Computed values

r2SCAN+rVV10 gives ordered MgTe0.5Se0.5(110) surface (#122) (terminated by Mg over TeSe) a theoretical gap at face of 3.00 eV.

DFT (r2SCAN) predicts that Pd8Sn2Bi (C2/m) has a field gradient Vzz (Sn) of 10.0 ×10²¹ V/m², a field gradient's asymmetry (Sn) of 0.74, a field gradient Vzz (Bi) of -25.9 ×10²¹ V/m², a field gradient's asymmetry (Bi) of 0.44, a quadrupole coupling size (Bi) of 264 MHz and a highest NQR line (Bi) of 43.3 MHz.

r2SCAN+rVV10 with HSE06 band edges predicts that an indium vacancy in InBa3Se4Br (#140) (in the growth limit that most favours this defect) has a formation energy with Fermi level in mid gap of 1.65 eV.

DFT (r2SCAN) predicts that ZnGeAsP (#160) (remark: without LO-TO splitting) has a highest zone-center phonon of 380 cm⁻¹.

DFT (r2SCAN) predicts that Ga5Ac3PbO14 (#150) has an electrons per atom (filled shells, O 2p) of 4.9 and a band centre from the valence band top (filled shells, O 2p) of -1.65 eV.

DFT (r2SCAN) gives GaBeAcO4 (#82) an electron effective mass of 0.41 electron masses.

phonons at Γ and the response to a field (r2SCAN) gives Ag3Sn2Ge3P6 (I-43m) (temperature: 900, bands: hse06, carriers: electrons, doping: 19) a static permittivity, as AMSET was given it of 23.7 and a polar phonon's effective energy of 16 meV.

hybrid DFT (HSE06) gives Ta3Ti2Ca4TlO16 (#14) a theoretical band gap of 3.07 eV.